First-principles data

At the DFT (r2SCAN) level, Ag₂Cu₂O₅ (P4₂/m) shows a density of 6.08 g/cm³, an energy above competing phases of 114 meV/atom, a cohesive energy of 3.42 eV/atom and a states at Fermi level of 0.35 per eV per atom.
According to r²SCAN+rVV10, Ti2RuBeP2 (Pmc21) has a density of 5.82 g/cm³, a cohesive energy of 5.57 eV/atom and a states at Fermi level of 0.48 per eV per atom.